{"formula": "CdZn3O4", "sg": "Pmn21", "case": "Tb on Cd's site", "xc": "HSE06", "remark": "further charges may be stable; 4f levels left out", "(+/0) charge transition level above the VBM [eV]": 1.96, "donor ionization energy (+/0) [eV]": 0.02}
{"formula": "KS2O3", "sg": "Cc", "case": "F on O's site, site 4a at 0.12 0.06 0.44", "xc": "HSE06", "(+/0) charge transition level above the VBM [eV]": 2.16, "donor ionization energy (+/0) [eV]": 2.96, "acceptor ionization energy (0/−) [eV]": 2.69, "(0/−) charge transition level below the CBM [eV]": 2.42}
{"formula": "RbDyS2", "sg": "R-3m", "case": "Tm incorporated on the Dy sublattice (Tm(Dy))", "xc": "r²SCAN+rVV10 with HSE06 band edges", "remark": "4f levels left out", "(+/0) charge transition level above the VBM [eV]": 0.01, "donor ionization energy (+/0) [eV]": 3.19}
{"formula": "beta-BaAlF5", "case": "interstitial F (F(i))", "xc": "r²SCAN with HSE06 band edges", "(+/0) charge transition level above the VBM [eV]": 1.08, "donor ionization energy (+/0) [eV]": 8.60, "acceptor ionization energy (0/−) [eV]": 2.80, "(0/−) charge transition level below the CBM [eV]": 6.87}
{"formula": "Mg3ZrTi2N6", "sg": "C2/m", "case": "N monovacancy (V(N)), site 8j at 0.25 0.17 0.27", "xc": "r²SCAN with HSE06 band edges", "remark": "further charges may be stable; By its imaginary polar vibration the perfect crystal would distort at 0 K, and these numbers are for the undistorted form", "(3+/2+) charge transition level above the VBM [eV]": 0.96, "(3+/2+) charge transition level below the CBM [eV]": 0.56, "(2+/+) charge transition level above the VBM [eV]": 1.45, "(2+/+) charge transition level below the CBM [eV]": 0.06}
{"formula": "half-Heusler YPtSb", "case": "C incorporated on the Sb sublattice (C(Sb))", "xc": "HSE06", "acceptor ionization energy (0/−) [eV]": 0.01, "(0/−) charge transition level below the CBM [eV]": 0.78}
{"formula": "ZnIn2Se2S2", "sg": "P1", "case": "N on Se's site, site 1a at 0.13 0.64 0.73", "xc": "HSE06", "acceptor ionization energy (0/−) [eV]": 1.12, "(0/−) charge transition level below the CBM [eV]": 1.06}
{"formula": "MgCd4Se5", "sg": "I-4", "case": "N incorporated on the Se sublattice (N(Se)), site 8g at 0.1 0.8 0.76", "xc": "r²SCAN+rVV10 with HSE06 band edges", "(2+/+) charge transition level above the VBM [eV]": 0.01, "(2+/+) charge transition level below the CBM [eV]": 1.94, "acceptor ionization energy (0/−) [eV]": 0.33, "(0/−) charge transition level below the CBM [eV]": 1.61}
{"formula": "CaSi2O5", "sg": "P-1", "case": "interstitial Si", "xc": "HSE06", "remark": "further charges may be stable", "acceptor ionization energy (0/−) [eV]": 5.35, "(0/−) charge transition level below the CBM [eV]": 1.59, "(−/2−) charge transition level above the VBM [eV]": 5.81, "(−/2−) charge transition level below the CBM [eV]": 1.13}
{"formula": "Ag₃Cu₃P₂S₈", "sg": "P1", "case": "Ho incorporated on the Ag sublattice, crystallographic site 1a located at 0.48, 0.3, 0.49", "xc": "DD-RSH-CAM", "remark": "further charges may be stable; 4f levels left out", "(2+/0) charge transition level above the VBM [eV]": 1.56, "(2+/0) charge transition level below the CBM [eV]": 1.21, "(0/2−) charge transition level above the VBM [eV]": 2.56, "(0/2−) charge transition level below the CBM [eV]": 0.22}
{"formula": "BaZn(CO3)F2", "sg": "P63/m", "case": "F on O's site", "xc": "DD-RSH-CAM", "remark": "further charges may be stable", "(+/−) charge transition level above the VBM [eV]": 6.23, "(+/−) charge transition level below the CBM [eV]": 3.65}
{"formula": "pyrochlore Sc2Si2O7", "sg": "Fd-3m", "case": "interstitial Sc", "xc": "HSE06", "remark": "further charges may be stable", "(3+/2+) charge transition level above the VBM [eV]": 3.90, "(3+/2+) charge transition level below the CBM [eV]": 1.78, "(2+/+) charge transition level above the VBM [eV]": 4.18, "(2+/+) charge transition level below the CBM [eV]": 1.50, "(+/0) charge transition level above the VBM [eV]": 5.20, "donor ionization energy (+/0) [eV]": 0.47}
{"formula": "AgTaO3", "sg": "R-3c", "case": "vanadium incorporated on the Ta sublattice", "xc": "HSE06", "acceptor ionization energy (0/−) [eV]": 1.35, "(0/−) charge transition level below the CBM [eV]": 2.02, "(−/2−) charge transition level above the VBM [eV]": 1.87, "(−/2−) charge transition level below the CBM [eV]": 1.50, "(2−/3−) charge transition level above the VBM [eV]": 3.28, "(2−/3−) charge transition level below the CBM [eV]": 0.10}
{"formula": "dolomite (CaMg(CO3)2)", "case": "H at an interstitial site (H(i))", "xc": "r²SCAN with HSE06 band edges", "remark": "further charges may be stable", "(+/−) charge transition level above the VBM [eV]": 3.57, "(+/−) charge transition level below the CBM [eV]": 3.64}
{"formula": "HfTiO4", "sg": "I4_1/a", "case": "Al incorporated on the Ti sublattice (Al(Ti))", "xc": "HSE06", "(+/−) charge transition level above the VBM [eV]": 0.95, "(+/−) charge transition level below the CBM [eV]": 4.02}
{"formula": "wurtzite BeTe", "case": "interstitial Te (Te(i))", "xc": "r²SCAN with HSE06 band edges", "(2+/+) charge transition level above the VBM [eV]": 0.10, "(2+/+) charge transition level below the CBM [eV]": 2.82, "(+/0) charge transition level above the VBM [eV]": 0.26, "donor ionization energy (+/0) [eV]": 2.66, "(0/2−) charge transition level above the VBM [eV]": 2.31, "(0/2−) charge transition level below the CBM [eV]": 0.60}
{"formula": "heidornite (Na2Ca3B5O8(SO4)2(OH)2Cl)", "case": "Se incorporated on the Cl sublattice (Se(Cl))", "xc": "r²SCAN with HSE06 band edges", "(3+/2+) charge transition level above the VBM [eV]": 1.14, "(3+/2+) charge transition level below the CBM [eV]": 6.37, "acceptor ionization energy (0/−) [eV]": 3.23, "(0/−) charge transition level below the CBM [eV]": 4.28}
{"formula": "wurtzite AlN", "case": "Ca-Li pair (Ca(Al)–Li(Al))", "xc": "PBE0", "remark": "the host may rearrange around Ca_Al–Li_Al(+2); the host may rearrange around Ca_Al–Li_Al(+1)", "(2+/+) charge transition level above the VBM [eV]": 0.47}
{"formula": "rhombohedral DyOF", "case": "O monovacancy (V(O))", "xc": "DD-RSH-CAM", "remark": "further charges may be stable; 4f levels left out", "(2+/+) charge transition level above the VBM [eV]": 5.67, "(2+/+) charge transition level below the CBM [eV]": 2.82, "(+/0) charge transition level above the VBM [eV]": 5.98, "donor ionization energy (+/0) [eV]": 2.51, "acceptor ionization energy (0/−) [eV]": 7.23, "(0/−) charge transition level below the CBM [eV]": 1.26}
{"formula": "HfO2", "sg": "Pca21", "case": "S on O's site, site 4a at 0.13 0.43 0.36", "xc": "DD-RSH-CAM", "(4+/2+) charge transition level above the VBM [eV]": 1.92, "(4+/2+) charge transition level below the CBM [eV]": 5.26, "(2+/0) charge transition level above the VBM [eV]": 2.71, "(2+/0) charge transition level below the CBM [eV]": 4.48}
{"formula": "Ta2Pd3Se8", "sg": "Pbam", "case": "interstitial Ta (Ta(i))", "xc": "HSE06", "(4+/3+) charge transition level above the VBM [eV]": 0.01, "(4+/3+) charge transition level below the CBM [eV]": 1.22}
{"formula": "monoclinic Ga2S3", "sg": "Cc", "case": "interstitial Ga (Ga(i))", "xc": "r²SCAN with HSE06 band edges", "remark": "further charges may be stable", "(−/3−) charge transition level above the VBM [eV]": 2.94, "(−/3−) charge transition level below the CBM [eV]": 0.00}
{"formula": "La3BeAlS7", "sg": "P6_3", "case": "S monovacancy (V(S)), site 6c at 0.11 0.59 0.28", "xc": "r²SCAN with HSE06 band edges", "remark": "further charges may be stable", "(2+/+) charge transition level above the VBM [eV]": 2.25, "(2+/+) charge transition level below the CBM [eV]": 0.76, "(+/0) charge transition level above the VBM [eV]": 2.71, "donor ionization energy (+/0) [eV]": 0.30}
{"formula": "Bi3Ga5O12", "sg": "Ia-3d", "case": "N incorporated on the O sublattice (N(O))", "xc": "HSE06", "(+/0) charge transition level above the VBM [eV]": 0.47, "donor ionization energy (+/0) [eV]": 3.94, "acceptor ionization energy (0/−) [eV]": 0.94, "(0/−) charge transition level below the CBM [eV]": 3.46}